First-principles data

C$_{5}$CrSi$_{3}$Ta [P3m1, trigonal]
functional: MVS
remark: another spin order may be lower
net magnetic moment: 2.44 μB/formula unit

MgHgF$_{4}$ (magnesium mercury fluoride) [P2$_{1}$/c, monoclinic]
functional: r2SCAN+rVV10
net magnetic moment: 0.00 μB/formula unit

Heusler MnPbRh$_{2}$
functional: DFT-r2SCAN
net magnetic moment: 5.0 μB/formula unit

LiAc2I3 [I4/mmm]
functional: DFT-r2SCAN
net magnetic moment: 0.00 μB/formula unit

chalcopyrite AlLiTe$_{2}$
functional: DFT-r2SCAN
net magnetic moment: 0.00 μB/formula unit

MnCoGe (manganese cobalt germanide) [Pnma, orthorhombic]
functional: DFT-r2SCAN
net magnetic moment: 4.00 μB/formula unit

FeTe (iron telluride) [Cmme, orthorhombic]
functional: r2SCAN+rVV10
net magnetic moment: 0.00 μB/formula unit

fluorite-type O$_{2}$Pb
functional: DFT-PBE
net magnetic moment: 0.00 μB/formula unit

Sr$_{2}$Ac$_{2}$Fe$_{4}$O$_{11}$ (strontium actinium iron oxide) [P4/mmm, tetragonal]
functional: DFT-r2SCAN
net magnetic moment: 0.00 μB/formula unit

EuRhGe (europium rhodium germanide) [I4$_{1}$md, tetragonal]
functional: DFT-r2SCAN
net magnetic moment: 0.00 μB/formula unit

EuTiO$_{3}$ (europium titanium oxide) [Pm$\bar{3}$m, cubic]
functional: LAK
remark: in its own antiferromagnetic order
net magnetic moment: 0.00 μB/formula unit

Sr5Bi3N [I4/mcm]
functional: r2SCAN+rVV10
net magnetic moment: 0.00 μB/formula unit